First-principles data

crystal & functional & mass density ρ within the random phase approximation (RPA) [g/cc] & lab value \\
\hline
alpha-dimagnesium silicate & derived from the RPA on the volume (on r²SCAN's orbitals) & 3.235 & density = 3.22 g/cm³ (forsterite, theoretical density) \\